Computed values

r²SCAN+rVV10 run on Gd2ZnSb4 [P-4m2, no. 115] finished: volume of the unit cell = 183.6 Å³, number of formula units Z = 1
r2SCAN run on TaRhCu [Pnma] finished: volume of the unit cell = 174.4 Å³, number of formula units Z = 4